Calculated properties

Task: estimate the DFT (PBEsol) result for BeZnTe2 (I-42d, no. 122).
Answer: bulk modulus B_0 55 GPa

Q: What does r²SCAN with spin–orbit coupling give for MnNiP2 (Pmn2_1, no. 31)?
A: The m_L(Ni) with spins along the a direction is 0.001 μ_B and the m_L(Ni) with spins along the c direction is 0.003 μ_B.

Q: What does r²SCAN+rVV10 give for Tl2TeBr6 (P4/mnc, no. 128)?
A: The NN Te–Br separation is 2.70 angstrom and the NN Tl–Br separation is 3.42 angstrom.

Q: What does r²SCAN+rVV10 give for Ba3Pt2As4 (C2/m, no. 12)?
A: The density of states at the Fermi level with spin-orbit coupling is 0.38 per eV per atom.